{"compound": "Sn2Al4Ca3", "space_group": "P-62m, no. 189", "method": "SCAN+rVV10", "unit-cell volume (Z = 1) [Å³]": 211.1}
{"compound": "Zr2PbBaO6", "space_group": "Amm2, no. 38", "method": "WC", "unit cell volume (Z = 2) [Å³]": 292.3, "volume per atom [Å³]": 14.61}